{"compound": "Ba₂Te₅ThZn", "space_group": "Cmc2₁", "method": "r²SCAN+rVV10", "volume per atom [A^3/atom]": 35.9}
{"compound": "Cd₃Se₄TeZn₂", "space_group": "Imm2", "method": "evGW0@PBEsol", "calculated lowest direct band-gap energy E_dir [eV]": 1.200}
{"compound": "C15 GdRh₂", "method": "r2SCAN", "free-carrier plasma frequency [eV]": 3.52, "rms Fermi velocity ⟨v_F²⟩^(1/2) [×10⁵ m/s]": 4.13, "ρ0λ product [×10⁻¹⁶ Ω m²]": 18.3, "current spin polarisation P [%]": -41}
{"compound": "In2GaP3", "space_group": "P-4m2", "system": "neutral Ga vacancy, 24-atom cell", "method": "vdW-DF-C09", "remark": "doubtful", "net spin magnetic moment per cell [μ_B]": 0.281, "maximum local spin moment [μ_B]": 0.100}
{"compound": "antiperovskite ClNa₃O(210)", "system": "top layer a half layer of NaCl, then Na₂O, from the bulk band edges", "method": "HSE06", "surface ionization potential (IP) [eV]": 5.07}
{"compound": "VCrMn2", "space_group": "P4/mmm", "method": "r2SCAN", "CIELAB lightness L*": 75, "colour parameter a*": -3, "CIELAB b*": 1, "C*ab": 3}
{"compound": "TlSr2Nb3O10", "space_group": "P4/mmm", "method": "r²SCAN + SOC", "energy separation of the spin-split valence bands [meV]": 0.00, "VB spin-splitting coefficient α [eV Å]": 0.00, "conduction-band spin splitting [meV]": 0.00, "spin-splitting parameter α of the conduction band [eV Å]": 0.00}
{"compound": "MnO₄S", "space_group": "F4̄3m", "method": "r²SCAN+U", "number of electrons in occupied 3d states per Mn atom": 5.2, "normalized first moment of the occupied Mn 3d projected density of states about the VBM [eV]": -1.47, "number of electrons in occupied 3p states per S atom": 1.2, "normalized first moment of the occupied S 3p projected density of states about the VBM [eV]": -6.59, "number of electrons in occupied 2p states per O atom": 5.0, "normalized first moment of the occupied O 2p projected density of states about the VBM [eV]": -3.30}
{"compound": "Pd₃Pt₄W", "space_group": "I4/mmm", "method": "r2SCAN", "elastic constant C11 [GPa]": 331, "elastic constant C12 [GPa]": 190, "elastic constant C13 [GPa]": 203, "elastic constant C33 [GPa]": 313, "elastic constant C44 [GPa]": 102, "elastic constant C66 [GPa]": 118}
{"compound": "CoIrRh", "space_group": "P3m1", "method": "r2SCAN", "density of states at the Fermi level with spin-orbit coupling [per eV per atom]": 1.16, "cohesive energy per atom with spin-orbit coupling (SOC) [eV atom⁻¹]": 5.40}
{"compound": "SbN2F5", "space_group": "Immm", "method": "r²SCAN+rVV10 shifted to the HSE06 gap", "absorption threshold for vertical transitions at α = 1 μm⁻¹ [eV]": 6.89, "calculated blueshift of the absorption onset from the bandgap [eV]": 0.38, "absorption threshold for vertical transitions at α = 10 μm⁻¹ [eV]": 7.56, "direct optical absorption coefficient α at λ = 589 nm [per μm]": 0.00, "theoretical maximum power conversion efficiency of a 0.5 μm thick solar cell from direct absorption [%]": 0.0}
{"compound": "Ba₂ClCo₂F₇", "space_group": "P2₁/m", "method": "r²SCAN+U", "number of electrons in occupied 5p states per Ba atom": 6.0, "normalized first moment of the occupied Ba 5p projected density of states about the VBM [eV]": -10.68, "number of electrons in occupied 3d states per Co atom": 7.2, "normalized first moment of the occupied Co 3d projected density of states about the VBM [eV]": -2.26, "number of electrons in occupied 3p states per Cl atom": 5.7, "normalized first moment of the occupied Cl 3p projected density of states about the VBM [eV]": -2.34}
{"compound": "cubic Ir(110) deposited on monoclinic As₂Te₃(100)", "method": "r²SCAN+rVV10", "shortest nearest-neighbour distance across the interface [Å]": 2.43, "interface dipole [eV]": 0.605}
{"compound": "BiLa₃O₁₂Sc₄", "space_group": "P1", "method": "HSE06", "calculated Eg [eV]": 4.55}
{"compound": "NiS₁₄Si₂Y₆", "space_group": "P3", "method": "r²SCAN and PBEsol+U", "static εr": 17.2}
{"compound": "CdSiAs₀.₂₁₄P₁.₇₈₆", "space_group": "I4̄2d", "system": "random substitutional alloy", "method": "r2SCAN", "mixing energy per atom (ΔE_mix) [meV atom⁻¹]": 2.1, "alloy interaction parameter [eV per shared site]": 0.044, "volumetric mass density [g/cm^3]": 4.09, "V/V_Vegard − 1 [%]": 0.0}